Computed values

According to HSE, intermetallic LiHfIrSn (space group F-43m) has a C44 of 118.1 GPa, a Poisson's ratio (Voigt–Reuss–Hill average) of 0.267, a polycrystalline longitudinal sound velocity of 4.726 km/s, a transverse acoustic velocity vT in polycrystalline form of 2.665 km/s and a θD^el of 347.6 K.
According to PET-OMAD-S (machine-learned potential), RbBC (space group P63/mmc) has a C44 of 63.24 GPa, a Poisson's ratio (Voigt–Reuss–Hill average) of 0.159, a polycrystalline longitudinal sound velocity of 7.551 km/s, a transverse acoustic velocity vT in polycrystalline form of 4.808 km/s and a θD^el of 677.8 K.